Calculated properties

When orthorhombic Cu2CdGeS2Se2 (Fmm2, #42) is calculated with SCAN+rVV10, the theoretical energy band gap is 0.4 eV.

When MnRu2Li (R-3m) (at 3 GPa) is calculated with PBEsol+DMFT, the maximum dynamically screened moment of a d shell in the paramagnetic state is 1.334 μ_B, the largest unscreened (instantaneous) d-shell local moment is 2.378 μ_B and the quasiparticle mass enhancement is 2.093.

When tetragonal MoNi4Pd3 intermetallic (I4/mmm, #139) is calculated with DFT-r2SCAN, the DOS at EF is 0.75 per eV per atom.

We ran DFT-HSE06 on the Hf_Al–N_O center in α-alumina (R-3c, #167) (remark: Hf_Al–N_O(+4) may not be converged) and found that its pair binding energy for Hf_Al^{+} + N_O^{3+} ⇌ (Hf_Al–N_O)^{4+} (energy released on pairing) is -1.27 eV.

We ran LDA (VWN) on Fe6GaCd (P4/mmm) (on the lattice of Fe6GaIn) and found that its magnetic moment per atom is 1.8 μB/atom.

We ran r²SCAN+rVV10 on triclinic NaCaAs3O9 (P-1, #2) and found that its formation energy from the elements is -1.8 eV per atom.

When monoclinic scandium zirconium oxide Sc3ZrO6 (P21/m, #11) is calculated with DFT-r2SCAN, the rms displacement of Sc along the a axis at 298 K is 0.066 Å, the u_rms(Sc) along b at 298 K is 0.059 Å, the √⟨u_c²⟩ of Sc at 298 K is 0.062 Å, the rms displacement of Zr along the a axis at 298 K is 0.055 Å, the u_rms(Zr) along b at 298 K is 0.063 Å and the √⟨u_c²⟩ of Zr at 298 K is 0.056 Å.

We ran DFT-r2SCAN on tetragonal magnesium zirconium nickel antimonide MgZrNi2Sb2 (I-42d, #122) and found that its largest longitudinal component of the piezoelectric stress tensor in any direction is 0.15 C m⁻², its maximum longitudinal piezoelectric coefficient d33* is 1.1 pC/N, its largest piezoelectric shear constant d is 2.2 pC/N, its absolute value of the hydrostatic piezoelectric modulus dh is 0.0 pC/N, its max. longitudinal piezo voltage constant g is 5.3 mV m/N and its max. thickness-mode k² is 0.1 %.

We ran DFT-r2SCAN on monoclinic gallium tantalate (C2/m, #12) and found that its electron effective mass m* is 1.80 mₑ.

We ran DFT-r2SCAN on orthorhombic lithium zinc gallium arsenide LiZnGaAs2 (Fdd2, #43) and found that its formation energy from the elements is -0.5 eV per atom.

We ran DFT-PBEsol on cubic cesium lithium rhodium fluoride Cs2LiRhF6 (Fm-3m, #225) (remark: without LO-TO splitting) and found that its highest-frequency Γ mode without LO–TO splitting is 487 cm^-1.

When beta-lead dioxide is calculated with DFT-r2SCAN, the density of states at the Fermi level with spin-orbit coupling is 0.05 per eV per atom.